Formula; Space group; System; Theory; Remark; Result
Y2NiAuGa4; Amm2; -; r2SCAN; -; "NN Ga–Ga separation 2.47 Å; nearest-neighbour bond length d(Ni–Ga) 2.53 Å; nearest-neighbour bond length d(Au–Ga) 2.67 Å; nearest-neighbour bond length d(Y–Ni) 2.89 Å; nearest-neighbour bond length d(Y–Au) 2.93 Å"
Pt2GaAl3; Pmc21; -; r2SCAN; -; "real part of the dielectric function at 633 nm -2.6; Im(ε) at 633 nm 17"
F9K3LiZn2; P-3m1, no. 164; -; r2SCAN; -; "energy width ΔE of the hyperbolic window 0.00 eV; average imaginary part of the interband relative permittivity (800–2500 nm) 3.9"
Au4PdSn; C2/m, no. 12; (010) biaxial strain, ε = +0.75%; PBEsol; without LO-TO splitting; highest Γ-point phonon frequency 148 1/cm